cubic intermetallic HfRuIrGa (space group #216), temperature: 300 K by r²SCAN → upper cut-off frequency enclosing 50% of the integrated spectral thermal conductivity κ(ω) for 100 nm grains 102 1/cm, upper cut-off frequency enclosing 90% of the integrated spectral thermal conductivity κ(ω) for 100 nm grains 175 1/cm